DFT results

compound & space group & method & result \\
\hline
CoPt2 & Cmcm & r²SCAN & convex hull distance ΔE_hull 114 meV atom⁻¹; cohesive energy (E_coh) 5.40 eV per atom; D(EF) 0.95 per eV per atom; unrenormalised electronic heat capacity coefficient 6.72 mJ/(mol K²); mass per unit volume 17.53 g cm⁻³; formation energy with SOC -0.025 eV per atom \\
intermetallic La2Mg15Ag2 & R-3m, rhombohedral & r²SCAN & convex hull distance ΔE_hull 53 meV atom⁻¹; cohesive energy (E_coh) 2.15 eV per atom; D(EF) 0.52 per eV per atom; unrenormalised electronic heat capacity coefficient 23.0 mJ/(mol K²); mass per unit volume 3.15 g cm⁻³ \\
intermetallic Mn3CoNi12 & P4/mmm, tetragonal & r²SCAN & convex hull distance ΔE_hull 2 meV atom⁻¹; cohesive energy (E_coh) 4.54 eV per atom; D(EF) 0.63 per eV per atom; unrenormalised electronic heat capacity coefficient 23.7 mJ/(mol K²); mass per unit volume 8.72 g cm⁻³ \\
barium silver aluminum germanide (Ba2AgAl3Ge4) & P-4m2, tetragonal & r²SCAN & convex hull distance ΔE_hull 67 meV atom⁻¹; cohesive energy (E_coh) 3.72 eV per atom; D(EF) 0.20 per eV per atom; unrenormalised electronic heat capacity coefficient 4.8 mJ/(mol K²); mass per unit volume 5.49 g cm⁻³ \\